DFT results

## CdMg2Zn2S2Te3 (Cm)
SOGGA results
heat of formation: -0.63 eV per atom

## Zn3Mg3La2Ge3 (P-62m)
DFT-r2SCAN results
main component Vzz of the EFG tensor at La: -7.37 ×10²¹ V/m²
asymmetry parameter η of the La EFG tensor: 0.00
La quadrupolar coupling magnitude: 36.7 MHz
highest ν_NQR(La): 7.87 MHz
main component Vzz of the EFG tensor at Mg: -1.00 ×10²¹ V/m²
asymmetry parameter η of the Mg EFG tensor: 0.48